First-principles data

crystal; symmetry; method; bulk modulus [GPa]
ZrPdAu; I4mm; r2SCAN; 166
NaGdTi16Ge14O48; P1; r2SCAN+U+rVV10; 57